Computed values

I-43d Sc4C3(100) on P-421m BaS3(001) was studied in r²SCAN+rVV10 with HSE06 band edges, where its valence band lineup (Sc₄C₃ measured from BaS₃) equals 2.12 eV and its conduction band lineup (Sc₄C₃ measured from BaS₃) equals 0.63 eV. InZn₂Ta (P4/mmm) was studied in DFT-r2SCAN, where its unscreened Drude ħω_p equals 5.03 eV, its minimum unscreened plasma energy over polarizations equals 4.96 eV, its lowest plasmon energy equals 14.67 eV, its total solar absorptance of an opaque surface equals 50 %, its daylight transmission at 10 nm thickness equals 20 % and its width of the hyperbolic region equals 0.00 eV. Dy4Sb3 (I-43d) was studied in r²SCAN+rVV10, where its occupation n_5d per Dy atom equals 2.2, its centroid of the occupied Dy 5d PDOS (EF = 0) equals -2.41 eV, its occupation n_5s per Sb atom equals 1.5, its centroid of the occupied Sb 5s PDOS (EF = 0) equals -9.90 eV, its occupation n_5p per Sb atom equals 3.7 and its centroid of the occupied Sb 5p PDOS (EF = 0) equals -3.13 eV. Within DFT (LDA), chalcopyrite GaCuTe₂ (uniaxial strain ε = +3% along [100]) is found to have a conduction-band effective mass of 0.04 m_0. Ag₅PdSr₆ (Cmmm) was studied in DFT-r2SCAN, where its mean atomic volume equals 28.8 Å^3/atom. Pnma CaZrO₃ (100)/Fm-3m Ir (100) was studied in r²SCAN+rVV10 (remark: this method missed its lab check), where its total (electronic + ionic) dielectric constant of the film's bulk phase along the interface normal equals 28.4 and its bulk ε∞ of the film material along the surface normal equals 4.32. YAlO3 (Pnma) was studied in r²SCANh (remark: of the electrons alone, at long wavelengths), where its RI equals 1.93 and its birefringence Δn equals 0.0277. When it is measured, the refractive index is 1.95 and the size of the birefringence is 0.017 (single crystal, at 589 nm). Zr2Nb2Pt (I4/mmm) was studied in DFT-r2SCAN, where its formation enthalpy equals -0.48 eV per atom. high-pressure clinoenstatite (MgSiO3) (C2/c) was studied in DFT-r2SCAN, where its C11 equals 247 GPa, its C12 equals 65.4 GPa, its C13 equals 56.2 GPa, its C22 equals 203 GPa, its C23 equals 88.1 GPa and its C33 equals 309 GPa. Holes in paratellurite (TeO₂) was studied in HSE06 + SOC, where its 300 K Seebeck coefficient when doped to 1e+18 carriers per cubic centimeter equals 716 uV/K, its 300 K Seebeck coefficient when doped to 1e+19 carriers per cubic centimeter equals 518 uV/K, its 300 K Seebeck coefficient when doped to 1e+20 carriers per cubic centimeter equals 321 uV/K and its 300 K Seebeck coefficient when doped to 1e+21 carriers per cubic centimeter equals 136 uV/K. Within r²SCAN + SOC, holes in ThCl4 (I41/a) is found to have a 900 K Seebeck coefficient when doped to 1e+18 carriers per cubic centimeter of 699 uV/K, a 900 K Seebeck coefficient when doped to 1e+19 carriers per cubic centimeter of 501 uV/K, a 900 K Seebeck coefficient when doped to 1e+20 carriers per cubic centimeter of 309 uV/K and a 900 K Seebeck coefficient when doped to 1e+21 carriers per cubic centimeter of 150 uV/K. InIr₂Nb₂Sb(101) (I-42d) (terminated by a half-occupied layer of Ir over NbSb, from the bulk band edges) was studied in DFT-r2SCAN, where its surface electron affinity equals 3.83 eV. Fe₈N₃ (C2) was studied in DFT-r2SCAN, where its nearest-neighbour bond length d(Fe–N) equals 1.90 Å. BiAgMg₂ (P4/mmm) was studied in DFT-r2SCAN, where its formation enthalpy equals -0.11 eV per atom. IrHf₂Si₂(100) (P4/mbm) (thickness t = 12.4 Å) was studied in DFT-r2SCAN, where its mean density of states in a window of roughly ±0.2 eV centred on EF equals 0.314 states/eV per atom. Within DFT-r2SCAN, CaSi₇N₁₀ (Pc) is found to have a formation enthalpy of -1.28 eV per atom. IrNi₃Sc₂Si₄ (P-4m2) was studied in DFT-r2SCAN, where its Drude plasma energy ħΩ_p equals 4.49 eV, its Fermi velocity vF (rms) equals 5.37 ×10⁵ m/s, its interconnect figure of merit ρλ equals 13.5 ×10⁻¹⁶ Ω m², its smallest intraband plasma frequency equals 4.07 eV, its maximum Drude plasma frequency equals 4.69 eV and its product of resistivity and electron mean free path along the most favourable axis equals 12.3 ×10⁻¹⁶ Ω m². LiHoS2 (R-3m) was studied in DFT-r2SCAN, where its formation enthalpy equals -2.13 eV per atom. Within r²SCAN+rVV10, Pu₃CeK₄S₈ (R-3m) is found to have an electron DOS effective mass of 14 m_0, an electron effective density of states (Nc) at 300 K of 1.3e+21 cm^-3, a CB1–CB2 separation within the CBM spin channel of 0.00 eV, an energy separation to the opposite-spin conduction band minimum of 0.84 eV, a m*_DOS,h of 14 m_0 and a NV (300 K) of 1.3e+21 cm^-3. Within DFT-r2SCAN, TiPbO₃ (P2/c) is found to have a lead electric field gradient (Vzz) of -31.2 ×10²¹ V/m², a η of the EFG at Pb of 0.35, a titanium electric field gradient (Vzz) of -3.21 ×10²¹ V/m², a η of the EFG at Ti of 0.59, a magnitude of e²qQ/h at the Ti site of 19.2 MHz and a highest Ti NQR frequency of 3.96 MHz. Within r²SCAN+U shifted to the HSE06 gap, VTiMg₁₄O₁₆ (P4/mmm) is found to have a theoretical E_onset − Eg of 1.61 eV, an energy at which direct absorption first reaches 10 per micrometre of 4.81 eV, a direct absorption coefficient at 589 nm of 0.0077 per μm and a maximum theoretical PV efficiency for a 0.5-micrometer-thick absorber (direct absorption only) of 1.2 %. Within DFT-r2SCAN, Cr₂C(023) (Pbcn) (terminated by Cr₂C over Cr₂C) is found to have a surface formation energy of 2.87 J/m². Substitutional Si on the B site (site 3 of 4) in Al₄B₄N₇P (Pm) (12.5% Si-doped) was studied in r²SCAN-L (remark: doubtful: the k-mesh, or the interpolation on it, may be too coarse), where its mean density of states in a window of roughly ±0.4 eV centred on EF equals 0.026 states/eV per atom. Within r²SCAN+rVV10, amorphous Si56H35O9 at 1.844 g/cm³ (remark: a learned potential made the glass) is found to have a modulus of elasticity in tension of 47.326 GPa, a mean coordination of 3.710, a mean bond length ⟨d⟩ of 2.226 Å, a formation energy of -0.218 eV per atom and a pressure (−Tr(σ)/3) of 0.812 GPa. Within DFT-r2SCAN, AgSeF₅ (Cc) (remark: without LO-TO splitting) is found to have a maximum zone-center phonon frequency (no LO-TO splitting) of 684 cm⁻¹. Within DFT-HSE06, a pair made of substitutional Ag on the Zn site and substitutional S on the O site in wurtzite ZnO (remark: Ag_Zn–S_O(+5) can rearrange into a lower defect; Ag_Zn–S_O(+5) has rearranged away from the named sites; the host may rearrange around Ag_Zn–S_O(+5); Ag_Zn–S_O(+5) may not be converged; the host may rearrange around S_O(+2)) is found to have an Eb (p-type limit, EF = Ev, energy cost of separating the pair) of 3.82 eV. Within DFT-r2SCAN, the (0001) surface of nitratine (NaNO3) (R-3c) (ending in half a plane of Na over NO3, from the bulk band edges) is found to have a surface ionization potential (IP) of 6.15 eV. Ag₂BaGeSe₄ (I222) was studied in r²SCAN + SOC (remark: The undoped crystal's own electrons and holes change the coefficient by 10 μV/K or more up to 10¹⁸ per cm³ at 600 K and up to 10¹⁹ at 900 K, and the second set's often at heavier doping and lower temperature too. Those values hang on the gap, and on giving electrons and holes the same relaxation time. r2SCAN usually makes a gap too narrow. HSE06 gives these bands a gap of 0.93 eV), where its undoped electrical conductivity over relaxation time at 300 K equals 0.00027 ×10¹⁸ per Ω m s, its undoped electrical conductivity over relaxation time at 600 K equals 0.046 ×10¹⁸ per Ω m s and its undoped electrical conductivity over relaxation time at 900 K equals 0.33 ×10¹⁸ per Ω m s. Within DFT-HSE06, substitutional Sn on the In site in CuAu-I AlInAs₂ is found to have a trap level Et − Ev (0/+) of 1.53 eV and a trap depth Ec − Et (0/+) of 0.00 eV. P on O's site in amorphous HfAl2O5 (mean over sites) was studied in DFT-HSE06 (remark: this method missed its lab check; a learned potential made the glass; only 3 of 6 sites gave a value), where its vertical level position in the gap measured from EV, charge change +1 to 0 equals 5.32 eV and its vertical charge transition level below the CBM, charge +1 to 0 equals 0.28 eV. Fm-3m MgO(100) on Fd-3m Si(100), fit 2 was studied in r²SCAN+rVV10 with HSE06 band edges, where its valence band lineup (MgO measured from Si) equals -2.71 eV and its conduction band lineup (MgO measured from Si) equals 2.87 eV. PtTiSi (F-43m) (ε_biax = +1% in the (110) plane) was studied in DFT-PBEsol, where its mean atomic volume equals 16.8 Å^3/atom.